Calculated properties

CoCuAl (space group P3m1, no. 156) | DFT (PBEsol) | unit cell volume: 35.82 Å³ | number of formula units Z: 1
VNi (space group P4/nmm, no. 129) | r2SCAN meta-GGA | unit cell volume (4 atoms): 47.20 Å³
ScTe2 (space group P-1, no. 2) | HSE06 hybrid DFT | unit-cell volume (Z = 2): 185.0 Å³
Pd3AlGa2O6 (space group C2/m, no. 12) | r2SCAN meta-GGA | unit cell volume (24 atoms): 263.2 Å³
rutile-type IrO2 | r²SCAN+SOC | conventional cell volume: 63.95 Å³ | number of atoms in the cell: 6
Ag5Zn4Al (space group P4/mmm, no. 123) | DFT (PBEsol) | unit-cell volume: 152.9 Å³ | number of atoms in the cell: 10
zinc-blende AlAs (space group F-43m) | r²SCAN, at 300 K with vibrations | cell volume V: 184.2 Å³ | number of formula units Z: 4 | volume per atom: 23.03 Å³
Si2SnGe (space group P4/mmm, no. 123) | DFT (PBEsol) | unit cell volume (4 atoms): 78.81 Å³
ThCo3 (space group Pnma) | r2SCAN meta-GGA | cell volume V: 262.7 Å³ | number of formula units Z: 4 | volume per atom: 16.42 Å³
CeZr (space group R-3m, no. 166) | DFT (PBE) | unit-cell volume (hexagonal axes): 152.6 Å³ | number of formula units Z: 3
Y2CoGa8 (space group P4/mmm) | r2SCAN meta-GGA | cell volume (11 atoms): 195.0 Å³ | volume per atom: 17.73 Å³
AcSi2 (space group P42/mmc, no. 131) | r²SCAN+rVV10 | unit cell volume (12 atoms): 284.3 Å³
CsHg4Ga5Se12 (space group P1, no. 1) | r²SCAN+rVV10 | cell volume V: 590.9 Å³ | number of atoms in the cell: 22
SnGe7 (space group P-43m, no. 215) | DFT (PBE) | unit cell volume (8 atoms): 203.2 Å³
TaWN2 (space group P-6m2, no. 187) | DFT-LDA | cell volume V: 40.69 Å³ | number of atoms in the cell: 4 | volume per atom: 10.17 Å³
HfSnO4 (space group P-4m2) | PET-OMAD-S (machine-learned potential) | cell volume (Z = 1): 67.34 Å³